Computed values

| formula | space group | system | functional | remark | result |
|---|---|---|---|---|---|
| Mg<sub>3</sub>Zn<sub>2</sub>STe<sub>4</sub> | R3m | on the lattice of Cd3Zn2STe4 | r²SCAN | - | mean distance to the nearest neighbour 2.662 Å; mean distance from the Mg site to its 4 nearest neighbours 2.754 Å |
| C15 NbCr<sub>2</sub> | Fd-3m | substitutional Zr impurity at the Cr site, 1 in 16 | N12 | - | density of states within about 0.4 eV of the Fermi level 1.072 states/eV per atom |
| ScZrZn17 | R3m | - | r²SCAN | - | nearest neighbours (Zn–Zn) 2.46 Å; nearest neighbours (Zr–Zn) 2.96 Å; nearest neighbours (Sc–Zn) 2.99 Å |
| BaInGeF | P4/nmm | holes | HSE06+SOC | - | Seebeck coefficient at 600 K (doping 1e+18 per cm³) 5 μV/K; Seebeck coefficient at 600 K (doping 1e+19 per cm³) 6 μV/K; Seebeck coefficient at 600 K (doping 1e+21 per cm³) 28 μV/K |
| GeMoO4 | I41md | - | HSE | - | formation energy -1.74 eV per atom |
| MoPt<sub>2</sub>S<sub>6</sub> (molybdenum platinum sulfide) | C2/m | - | r2SCAN+rVV10 | - | density of states within about 0.2 eV of the Fermi level 0.156 states/eV per atom; spin polarisation near the Fermi level 91.46 %; largest spin moment on one atom 1.495 μB |
| orthorhombic Li4UF8 | Pnma | - | r2SCAN+U | - | other spins edge below the valence band top 3.39 eV; other spins edge above the conduction band bottom 0.83 eV |
| BaVF<sub>4</sub> (barium vanadium fluoride) | Cmcm | - | r2SCAN+U | - | mean Bader charge (Ba) 1.74 e; mean Bader charge (V) 1.61 e; mean Bader charge (F) -0.84 e |
| Ba3FeUSe6 | R-3c | - | r2SCAN+rVV10 | - | field gradient Vzz (Se) 5.90 ×10²¹ V/m²; field gradient's asymmetry (Se) 0.49 |
| CaHgGe (calcium mercury germanide) | P6<sub>3</sub>mc | - | SCAN | doubtful: it includes the strain energy of another functional's geometry | formation energy -0.63 eV per atom |
| intermetallic TaIr<sub>2</sub> | Cmmm | (0 1 0) facet, 18.0 Å film | GGA-PBEsol | - | calculated band gap 0.00 eV |
| intermetallic TaAu<sub>4</sub>Ag | P4/mmm | - | GAM | - | volume 18.4 Å³ per atom |
| elemental silicon | - | In–O defect pair (In<sub>Si</sub>–O<sub>i</sub>) | HSE | - | binding energy (positive if they attract) (In_Si(0) + O_i(0) + h⁺ → In_Si–O_i(+1)) 0.14 eV; binding energy (positive if they attract) (In_Si(0) + O_i(0) → In_Si–O_i(0)) 0.03 eV; binding energy (positive if they attract) (In_Si(-1) + O_i(0) → In_Si–O_i(-1)) -0.19 eV |
| C8H4MnO4 | P2/c | - | r2SCAN+rVV10 | - | mean phonon frequency (Mn) 193 cm-1; mean phonon frequency (H) 1660 cm-1; mean phonon frequency (C) 886 cm-1; mean phonon frequency (O) 507 cm-1 |
| ScMoB<sub>3</sub> (scandium molybdenum boride) | Cmcm | - | r²SCAN | - | quadrupole coupling size (Mo) 4.60 MHz; highest NQR line (Mo) 1.27 MHz |
| TiBiSe<sub>2</sub> (titanium bismuth selenide) | P-6m2 | - | r²SCAN | without LO-TO splitting | highest zone-center phonon frequency 328 cm⁻¹ |
| intermetallic TiRh<sub>4</sub> | I4/m | - | r²SCAN | - | states at the Fermi level per eV per atom of its element (Ti 3d) 0.33; states at the Fermi level per eV per atom of its element (Rh 4d) 0.69 |
| Ir3Si | I4/mcm | - | r²SCAN | - | calculated band gap with spin-orbit coupling 0.00 eV |
| ordered Cd<sub>0.25</sub>Zn<sub>0.75</sub>Te | P-43m | - | r²SCAN | - | band gap's slope at 300 K (by thermal expansion) -0.11 meV/K; band gap's zero point shift (by thermal expansion) -16 meV; band gap's shift at 300 K (by thermal expansion) -38 meV |
| AcCrO<sub>4</sub>Cl | C2/m | - | r²SCAN | - | mean electron effective mass 5.70 electron masses |
| KYbBr<sub>3</sub> (potassium ytterbium bromide) | Pm-3m | -0.75% biaxial strain in the (111) plane | r2SCAN+SOC | 4f levels left out | hole mass (harmonic mean over directions) 1.383 m_e |
| Ca<sub>2</sub>OsH<sub>6</sub> (calcium osmium hydride) | Fm-3m | - | r²SCAN | - | bulk modulus 63 GPa |
| intermetallic SrCa<sub>2</sub>Cu<sub>2</sub> | Cmc2<sub>1</sub> | - | r2SCAN+rVV10 | - | electrons per atom (filled shells, Cu 3d) 9.9; band centre from the Fermi level (filled shells, Cu 3d) -3.03 eV |
| intermetallic Pt<sub>12</sub>Cu<sub>3</sub>Al | P4/mmm | - | r²SCAN | - | absorption of a small sphere in water (400 to 700 nm) 15 μm²/μm³; absorption of a small sphere in water (700 to 1350 nm) 2.6 μm²/μm³ |